{"formula": "BaAg₂SiSeS₃", "sg": "Cm, No. 8", "xc": "DFT-r2SCAN", "effective mass of electrons at an angle of 6° to the normal of the ab plane [m_0]": 0.21, "effective electron mass in the b direction [m_0]": 0.22, "effective mass of electrons at an angle of 6° to the crystallographic a axis [m_0]": 0.35}
{"formula": "CaRhN", "sg": "P4₂/mmc, No. 131", "xc": "DFT-HSE06", "near-Fermi-level density of states (DOS, window half-width ≈ 0.2 eV) [states/eV per atom]": 0.297, "arithmetic mean of the Voigt and Reuss shear moduli [GPa]": 55.98, "Young's modulus E in the Hill approximation [GPa]": 143.7, "elastic stiffness constant C11 [GPa]": 391.2, "elastic stiffness constant C12 [GPa]": 56.28, "elastic stiffness constant C13 [GPa]": 59.69}
{"formula": "Zr₁₂Al₃Sb", "sg": "Pmmm, No. 47", "xc": "DFT-r2SCAN", "calculated energy band gap [eV]": 0.0}
{"formula": "Ca2CuGe2", "sg": "C2/m", "xc": "r2SCAN+rVV10", "volume per atom [A^3/atom]": 21}